Q: What does r2SCAN meta-GGA give for KEuS$_2$O$_8$ (P$\bar{1}$, #2)?
A: The total magnetic moment per atom is 0.5 μB/atom.

Task: estimate the r2SCAN meta-GGA result for V$_2$MoAl intermetallic (Ama2, #40).
Answer: total magnetic moment per atom 0.2 μB/atom

Task: estimate the r2SCAN meta-GGA result for MgRu2O6 (P42/mnm).
Answer: total magnetic moment per atom 0.0 μB/atom

Q: What does r2SCAN+rVV10 give for rubidium magnesium uranium selenide (Rb$_2$MgU$_2$Se$_6$) (C2/m, #12)?
A: The total magnetic moment per atom is 0.4 μB/atom.

Q: What does r2SCAN meta-GGA give for Ti$_4$Sc$_2$GeO$_{13}$ (Cm, #8)?
A: The total magnetic moment per atom is 0.0 μB/atom.

Task: estimate the r2SCAN meta-GGA result for Zn$_2$(CO$_3$)(OH)$_2$ (P2$_1$/c, #14).
Answer: total magnetic moment per atom 0.0 μB/atom

Q: What does r2SCAN meta-GGA give for Mg3Se2S (P63/mmc)?
A: The total magnetic moment per atom is 0.0 μB/atom.

Task: estimate the r2SCAN+rVV10 result for MnZnSb2 (P21/c).
Answer: total magnetic moment per atom 0.0 μB/atom

Q: What does r2SCAN+rVV10 give for lead telluride (PbTe$_3$) (P2$_1$/m, #11)?
A: The total magnetic moment per atom is 0.0 μB/atom.

Task: estimate the r2SCAN+rVV10 result for Br6CsGdNa2 (R3, #146).
Answer: total magnetic moment per atom 0.7 μB/atom

Task: estimate the r2SCAN+rVV10 result for ordered ZnPdW$_{1.5}$Mo$_{0.5}$S$_8$ (Cmm2, #35).
Answer: total magnetic moment per atom 0.0 μB/atom

Task: estimate the r2SCAN meta-GGA result for titanium chromium cobalt silicide (Ti$_3$CrCo$_4$Si$_4$) (Pmc2$_1$, #26).
Answer: total magnetic moment per atom 0.0 μB/atom